Simulation summary

Formula, Space group, System, Method, Remark, Result
Li2BeB2O5, C2/c, -, DFT-r2SCAN, -, average Bader volume of Li 3.1 Å³; average Bader volume of Be 1.4 Å³; average Bader volume of B 1.5 Å³; average Bader volume of O 15.5 Å³
TlCaBiI6, P312, -, r2SCAN+rVV10, -, Bi-site Vzz -0.55 ×10²¹ V/m²; EFG asymmetry (Bi) 0.00; Bi NQCC (absolute value) 5.65 MHz; frequency of the uppermost Bi NQR line 0.942 MHz; I-site Vzz 34.0 ×10²¹ V/m²; EFG asymmetry (I) 0.60
hexagonal close-packed technetium, -, -, DFT-r2SCAN, -, real part ε1 of the complex permittivity for 633 nm light -2.6; absorptive part ε2 of the complex permittivity for 633 nm light 39
La4Ga6O15, Ima2, "(1 1 0) face, terminated by a half layer of Ga, with O beneath, from the bulk band edges", DFT-HSE06, -, surface ionization energy 6.97 eV
PbTiO3/LaScO3 on PrScO3(001), -, -, a dielectric-dependent hybrid with spin–orbit coupling, this method failed a lab check: barrier for electrons, conduction band lineup (second layer measured from the first layer) 2.700 eV
PrNi4Cd, F-43m, -, DFT-r2SCAN, -, average Bader volume of Pr 17.5 Å³; average Bader volume of Ni 13.6 Å³; average Bader volume of Cd 17.3 Å³
TlFe2Cl8, C2/m, -, r2SCAN+U+rVV10, -, me* (DOS) 4.9 m0; conduction band effective density of states Nc at room temperature 2.7e+20 cm⁻³; energy offset of the next same-spin conduction band 0.85 eV; hole effective mass mp* 3.6 m0; hole density-of-states effective mass 4.3 m0; 300 K effective density of valence-band states NV 2.2e+20 cm⁻³
4H-silicon carbide, -, "Bi-on-C substitution (Bi_C), site 2b at 1/3 2/3 0.44", r2SCAN with HSE06 band edges, -, "E_ZPL (hole capture, initial charge 0) 2.91 eV; Franck–Condon shift for hole capture at charge 0 0.20 eV; avg. phonon energy (h⁺ capture at q = 0) 74 meV; lower bound on the electron–phonon coupling strength (Huang–Rhys S) for hole capture at defect charge 0 2.8; classical barrier ΔEb for non-radiative hole capture in the 0 charge state 8.97 eV; free-to-bound emission peak (radiative hole capture, initial q = 0) 2.71 eV"
CrPt2Pd, P4/mmm, -, DFT (LDA), -, cell volume per atom 13.9 Å3/atom
Ba16CuAl6TaSb8S40, Cm, -, HSEsol, -, formation energy -1.53 eV per atom
LiPaU2S4, P2/m, -, DFT-r2SCAN, -, Fermi-level DOS including spin-orbit effects 0.67 per eV per atom
CaPdAl5, P4/mmm, -, DFT-r2SCAN, -, Ca 3d contribution to N(EF) in states per eV per Ca atom 0.31; Pd 4d contribution to N(EF) in states per eV per Pd atom 0.12; Al 3p contribution to N(EF) in states per eV per Al atom 0.23